Calculated properties

w-BN [P63mc], +1.6% biaxial strain in the (11-20) plane / GGA-PBEsol / lattice strain Δd/d0 of the (11-20) planes: -0.309 %